formula	space group	theory	energy above hull [meV/atom]	cohesive energy [eV/atom]	states at Fermi level [per eV per atom]	unenhanced Sommerfeld coefficient [mJ/(mol K²)]	density [g/cm³]	formation energy with spin-orbit coupling [eV/atom]
Pd9Ga2Sb	P4/mmm	r²SCAN	43	4.20	0.67	19.0	11.12	-0.436